Computed values

crystal; symmetry; case; measured; theory; remark; magnetic moment [μB/atom]
FrMgVF6; Imma; -; -; r2SCAN+U; -; 0.00
TiPdAu2; Pmmn; -; -; DFT-r2SCAN; -; 0.00
Ba4IrO6; R-3c; -; -; DFT-r2SCAN; -; 0.00
Y2CoRu; Fm-3m; -; -; DFT-r2SCAN; -; 0.00
TiTaN; P3m1; -; -; DFT-r2SCAN; -; 0.00
Gd2BiO2; I4/mmm; -2% (001) biaxial strain; -; SCAN+rVV10; -; 2.80
Au6Cd8Al; R-3; -; -; DFT-r2SCAN; -; 0.00
Hf2MoMn3; R-3m; -; -; vdW-DF-C09; -; 0.46
TiAu2; P2/m; -; -; DFT-HSE06; -; 0.58
Pd5Pt7; C2/m; -; -; DFT-r2SCAN; -; 0.40
KYbW2O8; C2/c; -; -; HSE06+D3; -; 0.08
germanium diselenide (GeSe2); I4_1/a; -; -; r2SCAN+rVV10; -; 0.00
Co13Pt3; P-6m2; -; -; DFT-PBEsol; -; 1.43
Co27Ag20Ge25Si; P-62m; -; -; DFT-r2SCAN; the magnetic order is undecided; 0.00
LuMgGaO4; R3m; -; -; DFT-r2SCAN; -; 0.00
MoMnFeZn; F-43m; -3% (001) biaxial strain; -; MS2; doubtful; 1.19
ScTi2Mn; P6_3/mmc; -; -; DFT-r2SCAN; -; 0.64
Fe3Co2Pt4Ni3; P2/m; -; -; DFT-HSE06; -; 1.55
Heusler NbCo2Al; -; uniaxially strained by -1% along [001]; unstrained NbCo2Al (L2_1, Fm-3m): saturation moment per atom = 0.338 μB; LDA+SOC; -; 0.42
chromium arsenide (CrAs); I4_1md; -; CrAs (zincblende, F-43m): saturation moment per atom = 1.5 μB (film, 300 K, epitaxial on GaAs(001), field in plane, SQUID magnetometry); MS1; -; 1.50
Rb2AgSn3S8; R3m; -; -; r2SCAN+rVV10; -; 0.00
V4FeIr5; P4/mmm; -; -; DFT-r2SCAN; -; 0.00
Ag2MgNpS4; P2/m; -; -; DFT-r2SCAN; -; 0.00
Ag2GaO4; I4_1/amd; -; -; DFT-r2SCAN; -; 0.00